[DFT-r2SCAN] Y5Si2Te (I4/mcm): formation energy relative to the convex hull = 67 meV/atom, cohesive energy (E_coh) = 4.89 eV atom⁻¹, density of states at the Fermi energy = 0.64 per eV per atom, γ_band = 12.00 mJ/(mol K²), D_calc = 5.06 g/cm^3, SOC-corrected formation energy = -0.864 eV atom⁻¹
[DFT-r2SCAN] La2Y2Pt3 (I213): formation energy relative to the convex hull = 43 meV/atom, cohesive energy (E_coh) = 5.86 eV atom⁻¹, density of states at the Fermi energy = 0.79 per eV per atom, γ_band = 12.95 mJ/(mol K²), D_calc = 9.69 g/cm^3, SOC-corrected formation energy = -1.106 eV atom⁻¹
[DFT-r2SCAN] ZrRuSn (P-62m): formation energy relative to the convex hull = 42 meV/atom, cohesive energy (E_coh) = 5.68 eV atom⁻¹, density of states at the Fermi energy = 0.36 per eV per atom, γ_band = 2.52 mJ/(mol K²), D_calc = 9.19 g/cm^3, SOC-corrected formation energy = -0.594 eV atom⁻¹
[r2SCAN+rVV10] Ta5Se2 (I4/mmm): formation energy relative to the convex hull = 0.0 meV/atom, cohesive energy (E_coh) = 7.19 eV atom⁻¹, density of states at the Fermi energy = 0.59 per eV per atom, γ_band = 9.80 mJ/(mol K²), D_calc = 13.42 g/cm^3, SOC-corrected formation energy = -0.468 eV atom⁻¹
[DFT-r2SCAN] ordered Hf1.5Zr0.5Au (P4mm): formation energy relative to the convex hull = 1 meV/atom, cohesive energy (E_coh) = 5.73 eV atom⁻¹, density of states at the Fermi energy = 0.33 per eV per atom, γ_band = 2.34 mJ/(mol K²), D_calc = 13.77 g/cm^3, SOC-corrected formation energy = -0.479 eV atom⁻¹
[DFT-r2SCAN] Co5Ni6Ir (Immm): formation energy relative to the convex hull = 15 meV/atom, cohesive energy (E_coh) = 4.90 eV atom⁻¹, density of states at the Fermi energy = 0.63 per eV per atom, γ_band = 17.9 mJ/(mol K²), D_calc = 10.52 g/cm^3, SOC-corrected formation energy = -0.010 eV atom⁻¹
[DFT-r2SCAN] Ta2Ga5 (P4/mbm): formation energy relative to the convex hull = 11 meV/atom, cohesive energy (E_coh) = 4.53 eV atom⁻¹, density of states at the Fermi energy = 0.33 per eV per atom, γ_band = 5.46 mJ/(mol K²), D_calc = 9.96 g/cm^3, SOC-corrected formation energy = -0.226 eV atom⁻¹
[DFT-r2SCAN] CaNi4Si6 (I-42m): formation energy relative to the convex hull = 143 meV/atom, cohesive energy (E_coh) = 4.79 eV atom⁻¹, density of states at the Fermi energy = 0.32 per eV per atom, γ_band = 8.2 mJ/(mol K²), D_calc = 4.77 g/cm^3